Sc₂Ir₅SiB₂ (P4/mbm, tetragonal)
functional: HSE06+SOC
relaxation-time-normalized electrical conductivity of the undoped crystal parallel to the a axis at 300 K: 64 ×10¹⁸ per Ω m s
relaxation-time-normalized electrical conductivity of the undoped crystal parallel to the a axis at 600 K: 64 ×10¹⁸ per Ω m s
relaxation-time-normalized electrical conductivity of the undoped crystal parallel to the a axis at 900 K: 63 ×10¹⁸ per Ω m s
c-axis electrical conductivity per relaxation time σ/τ of the undoped material at 300 K: 530 ×10¹⁸ per Ω m s
c-axis electrical conductivity per relaxation time σ/τ of the undoped material at 600 K: 520 ×10¹⁸ per Ω m s
c-axis electrical conductivity per relaxation time σ/τ of the undoped material at 900 K: 510 ×10¹⁸ per Ω m s

Mg₆Sn₂Si (Immm, orthorhombic)
functional: r2SCAN+SOC
remark: The undoped crystal's own electrons and holes change the coefficient by 10 μV/K or more up to 10¹⁸ per cm³ at 300 K, up to 10¹⁹ at 600 K and up to 10²⁰ at 900 K, and the second set's often at heavier doping and lower temperature too. Those values, of which some even have their sign reversed, hang on the gap, and on giving electrons and holes the same relaxation time. r2SCAN usually makes a gap too narrow. HSE06 gives these bands a gap of 0.26 eV
relaxation-time-normalized electrical conductivity of the undoped crystal parallel to the a axis at 300 K: 0.071 ×10¹⁸ per Ω m s
relaxation-time-normalized electrical conductivity of the undoped crystal parallel to the a axis at 600 K: 1.5 ×10¹⁸ per Ω m s
relaxation-time-normalized electrical conductivity of the undoped crystal parallel to the a axis at 900 K: 5.9 ×10¹⁸ per Ω m s
undoped electrical conductivity over relaxation time along the b axis at 300 K: 0.027 ×10¹⁸ per Ω m s
undoped electrical conductivity over relaxation time along the b axis at 600 K: 0.89 ×10¹⁸ per Ω m s
undoped electrical conductivity over relaxation time along the b axis at 900 K: 4.0 ×10¹⁸ per Ω m s

hexagonal Na₃P (P6₃/mmc, hexagonal)
functional: r2SCAN+SOC
remark: The undoped crystal's own electrons and holes change the coefficient by 10 μV/K or more up to 10¹⁸ per cm³ at 900 K, and the second set's often at heavier doping and lower temperature too. Those values hang on the gap, and on giving electrons and holes the same relaxation time. r2SCAN usually makes a gap too narrow. HSE06 gives these bands a gap of 1.08 eV
electrical conductivity per relaxation time σ/τ of the undoped material at 600 K: 0.00072 ×10¹⁸ per Ω m s
electrical conductivity per relaxation time σ/τ of the undoped material at 900 K: 0.030 ×10¹⁸ per Ω m s

RuB2-type OsB₂
functional: r2SCAN+SOC
remark: The undoped crystal's own electrons and holes change the coefficient by 10 μV/K or more up to 10²¹ per cm³ at 300 K, up to 10²¹ at 600 K and up to 10²¹ at 900 K, and the second set's often at heavier doping and lower temperature too. Those values, of which some even have their sign reversed, hang on the overlap, and on giving electrons and holes the same relaxation time. r2SCAN can close a real gap. HSE06 gives these bands no gap
relaxation-time-normalized electrical conductivity of the undoped crystal parallel to the a axis at 300 K: 340 ×10¹⁸ per Ω m s
relaxation-time-normalized electrical conductivity of the undoped crystal parallel to the a axis at 600 K: 340 ×10¹⁸ per Ω m s
relaxation-time-normalized electrical conductivity of the undoped crystal parallel to the a axis at 900 K: 350 ×10¹⁸ per Ω m s
undoped electrical conductivity over relaxation time along the b axis at 300 K: 460 ×10¹⁸ per Ω m s
undoped electrical conductivity over relaxation time along the b axis at 600 K: 460 ×10¹⁸ per Ω m s
undoped electrical conductivity over relaxation time along the b axis at 900 K: 460 ×10¹⁸ per Ω m s

Cu₂InBSe₄ (I-4, tetragonal)
functional: r2SCAN+SOC
remark: The undoped crystal's own electrons and holes change the coefficient by 10 μV/K or more up to 10¹⁸ per cm³ at 900 K, and the second set's often at heavier doping and lower temperature too. Those values hang on the gap, and on giving electrons and holes the same relaxation time. r2SCAN usually makes a gap too narrow. HSE06 gives these bands a gap of 1.63 eV
relaxation-time-normalized electrical conductivity of the undoped crystal parallel to the a axis at 600 K: 0.0010 ×10¹⁸ per Ω m s
relaxation-time-normalized electrical conductivity of the undoped crystal parallel to the a axis at 900 K: 0.037 ×10¹⁸ per Ω m s
c-axis electrical conductivity per relaxation time σ/τ of the undoped material at 600 K: 0.00088 ×10¹⁸ per Ω m s
c-axis electrical conductivity per relaxation time σ/τ of the undoped material at 900 K: 0.032 ×10¹⁸ per Ω m s

Pd₃S (Cmcm, orthorhombic)
functional: r2SCAN+SOC
remark: The undoped crystal's own electrons and holes change the coefficient by 10 μV/K or more up to 10²¹ per cm³ at 300 K, up to 10²¹ at 600 K and up to 10²¹ at 900 K, and the second set's often at heavier doping and lower temperature too. Those values, of which some even have their sign reversed, hang on the overlap, and on giving electrons and holes the same relaxation time. r2SCAN can close a real gap. HSE06 gives these bands no gap
relaxation-time-normalized electrical conductivity of the undoped crystal parallel to the a axis at 300 K: 250 ×10¹⁸ per Ω m s
relaxation-time-normalized electrical conductivity of the undoped crystal parallel to the a axis at 600 K: 250 ×10¹⁸ per Ω m s
relaxation-time-normalized electrical conductivity of the undoped crystal parallel to the a axis at 900 K: 250 ×10¹⁸ per Ω m s
undoped electrical conductivity over relaxation time along the b axis at 300 K: 77 ×10¹⁸ per Ω m s
undoped electrical conductivity over relaxation time along the b axis at 600 K: 97 ×10¹⁸ per Ω m s
undoped electrical conductivity over relaxation time along the b axis at 900 K: 120 ×10¹⁸ per Ω m s

ScRuP (P-62m, hexagonal)
functional: r2SCAN+SOC
remark: The undoped crystal's own electrons and holes change the coefficient by 10 μV/K or more up to 10²¹ per cm³ at 300 K, up to 10²¹ at 600 K and up to 10²¹ at 900 K, and the second set's often at heavier doping and lower temperature too. Those values, of which some even have their sign reversed, hang on the overlap, and on giving electrons and holes the same relaxation time. r2SCAN can close a real gap. HSE06 gives these bands no gap
relaxation-time-normalized electrical conductivity of the undoped crystal parallel to the a axis at 300 K: 47 ×10¹⁸ per Ω m s
relaxation-time-normalized electrical conductivity of the undoped crystal parallel to the a axis at 600 K: 46 ×10¹⁸ per Ω m s
relaxation-time-normalized electrical conductivity of the undoped crystal parallel to the a axis at 900 K: 46 ×10¹⁸ per Ω m s
c-axis electrical conductivity per relaxation time σ/τ of the undoped material at 300 K: 940 ×10¹⁸ per Ω m s
c-axis electrical conductivity per relaxation time σ/τ of the undoped material at 600 K: 930 ×10¹⁸ per Ω m s
c-axis electrical conductivity per relaxation time σ/τ of the undoped material at 900 K: 920 ×10¹⁸ per Ω m s

half-Heusler LiMgAs
functional: HSE06+SOC
electrical conductivity per relaxation time σ/τ of the undoped material at 900 K: 0.00010 ×10¹⁸ per Ω m s

Cu₂WSe₄ (P-42m, tetragonal)
functional: HSE06+SOC
relaxation-time-normalized electrical conductivity of the undoped crystal parallel to the a axis at 900 K: 0.00055 ×10¹⁸ per Ω m s
c-axis electrical conductivity per relaxation time σ/τ of the undoped material at 900 K: 0.00063 ×10¹⁸ per Ω m s

BaYCuTe₃ (Cmcm, orthorhombic)
functional: HSE06+SOC
electrical conductivity per relaxation time σ/τ of the undoped material at 600 K: 0.00048 ×10¹⁸ per Ω m s
electrical conductivity per relaxation time σ/τ of the undoped material at 900 K: 0.016 ×10¹⁸ per Ω m s

Pb₂PdBr₆ (P2₁/c, monoclinic)
functional: r2SCAN+SOC
remark: The undoped crystal's own electrons and holes change the coefficient by 10 μV/K or more up to 10¹⁸ per cm³ at 900 K, and the second set's often at heavier doping and lower temperature too. Those values hang on the gap, and on giving electrons and holes the same relaxation time. r2SCAN usually makes a gap too narrow. HSE06 gives these bands a gap of 2.34 eV
σ/τ (undoped, best-conducting axis, 600 K): 4.8e-05 ×10¹⁸ per Ω m s
σ/τ (undoped, best-conducting axis, 900 K): 0.0042 ×10¹⁸ per Ω m s
second-largest principal value of intrinsic σ/τ at 600 K: 3.5e-05 ×10¹⁸ per Ω m s
second-largest principal value of intrinsic σ/τ at 900 K: 0.0031 ×10¹⁸ per Ω m s
intrinsic conductivity per relaxation time σ/τ at 600 K along the least conductive axis: 1.4e-05 ×10¹⁸ per Ω m s
intrinsic conductivity per relaxation time σ/τ at 900 K along the least conductive axis: 0.0010 ×10¹⁸ per Ω m s

NbSe2Br2 (C2/m)
functional: HSE06+SOC
σ/τ (undoped, best-conducting axis, 900 K): 0.0011 ×10¹⁸ per Ω m s
second-largest principal value of intrinsic σ/τ at 900 K: 0.00037 ×10¹⁸ per Ω m s
intrinsic conductivity per relaxation time σ/τ at 900 K along the least conductive axis: 0.00015 ×10¹⁸ per Ω m s

Sb₂Te₂S (R-3m, rhombohedral)
functional: r2SCAN+SOC
remark: The undoped crystal's own electrons and holes change the coefficient by 10 μV/K or more up to 10¹⁸ per cm³ at 300 K, up to 10¹⁹ at 600 K and up to 10¹⁹ at 900 K, and the second set's often at heavier doping and lower temperature too. Those values hang on the gap, and on giving electrons and holes the same relaxation time. r2SCAN usually makes a gap too narrow. HSE06 gives these bands a gap of 0.15 eV
electrical conductivity per relaxation time σ/τ of the undoped material at 600 K: 0.49 ×10¹⁸ per Ω m s
electrical conductivity per relaxation time σ/τ of the undoped material at 900 K: 1.5 ×10¹⁸ per Ω m s

MgCdZn2Te4 (I-42m)
functional: r2SCAN+SOC
electrical conductivity per relaxation time σ/τ of the undoped material at 900 K: 0.00021 ×10¹⁸ per Ω m s

Cu₂ZnSnSe₃S (P1, triclinic)
functional: r2SCAN+SOC
remark: The undoped crystal's own electrons and holes change the coefficient by 10 μV/K or more up to 10¹⁸ per cm³ at 300 K, up to 10¹⁹ at 600 K and up to 10²⁰ at 900 K, and the second set's often at heavier doping and lower temperature too. Those values, of which some even have their sign reversed, hang on the gap, and on giving electrons and holes the same relaxation time. r2SCAN usually makes a gap too narrow. HSE06 gives these bands a gap of 0.86 eV
electrical conductivity per relaxation time σ/τ of the undoped material at 300 K: 0.040 ×10¹⁸ per Ω m s
electrical conductivity per relaxation time σ/τ of the undoped material at 600 K: 0.55 ×10¹⁸ per Ω m s
electrical conductivity per relaxation time σ/τ of the undoped material at 900 K: 1.6 ×10¹⁸ per Ω m s

Li2MgPb (Fm-3m)
functional: r2SCAN+SOC
remark: The undoped crystal's own electrons and holes change the coefficient by 10 μV/K or more up to 10²¹ per cm³ at 300 K, up to 10²¹ at 600 K and up to 10²¹ at 900 K, and the second set's often at heavier doping and lower temperature too. Those values hang on the overlap, and on giving electrons and holes the same relaxation time. r2SCAN can close a real gap. HSE06 gives these bands no gap
electrical conductivity per relaxation time σ/τ of the undoped material at 300 K: 450 ×10¹⁸ per Ω m s
electrical conductivity per relaxation time σ/τ of the undoped material at 600 K: 460 ×10¹⁸ per Ω m s
electrical conductivity per relaxation time σ/τ of the undoped material at 900 K: 460 ×10¹⁸ per Ω m s